At the r²SCAN level, Sr3CaTl12 (Im-3m, #229) shows a unit-cell volume of 950.4 Å³, a number of atoms in the cell of 32 and a volume per atom of 29.70 Å³. According to PBE, Au2Cu3Al5 (C2/m, #12) has a unit cell volume (20 atoms) of 311.2 Å³. According to r²SCAN, Sc3RhIn3Si2 (P-62m) has a unit-cell volume of 174.1 Å³ and a number of formula units Z of 1. According to PBE, TaVO5 (Pmn2_1, #31) has a volume of the unit cell (14 atoms) of 184.9 Å³ and a volume per atom of 13.20 Å³. According to PBEsol, Y2OsPt3Si4 (P-4m2, #115) has a cell volume V (10 atoms) of 166.6 Å³. At the r²SCAN level, Pd9CuGa2 (P4/mmm) shows a cell volume V (Z = 1) of 173.9 Å³ and a volume per atom of 14.49 Å³. According to r2SCAN+U, PbLa2MnO6 (Fm-3m) has a unit cell volume of 558.4 Å³ and a number of atoms in the cell of 40. According to PBEsol, WMoS6 (Amm2, #38) has a volume of the unit cell of 472.6 Å³ and a number of atoms in the cell of 16. At the r²SCAN level, BaZnGa (Pnma, #62) shows a unit-cell volume (Z = 4) of 307.3 Å³ and a volume per atom of 25.61 Å³. At the optB88-vdW level, Cs2AgBiCl6 double perovskite (Fm-3m, #225) shows a unit-cell volume (40 atoms) of 1282 Å³. According to HSE06, Ta2SiC (P6_3/mmc, #194) has a unit cell volume of 109.1 Å³ and a number of formula units Z of 2. According to r²SCAN, HfZrO (P3m1, #156) has a cell volume V (3 atoms) of 47.05 Å³. According to r²SCAN, Cd3BeS4 (P-43m, #215) has a volume of the conventional unit cell (Z = 1) of 177.0 Å³. At the PET-OMat-S (machine-learned potential) level, Zr3CuGa5 (P-62m) shows a unit-cell volume of 156.4 Å³ and a number of atoms in the cell of 9. At the TM level, Ta2Mo4B3C (Amm2, #38) shows a volume of the unit cell of 231.4 Å³ and a number of formula units Z of 2. According to PBE, Rb3BO3 (P-1, #2) has a unit cell volume (Z = 2) of 312.3 Å³.